| Compound | Functional | VBM of InP relative to Hg0.25Mg0.75S0.0625Se0.9375 [eV] | Calculated band gap Eg of InP [eV] | Calculated band gap Eg of Hg0.25Mg0.75S0.0625Se0.9375 [eV] |
|---|---|---|---|---|
| InP/Hg0.25Mg0.75S0.0625Se0.9375 interface, (110) orientation, at the in-plane lattice constant of InP | HSE06 with spin–orbit coupling | 0.722 | 1.384 | 2.207 |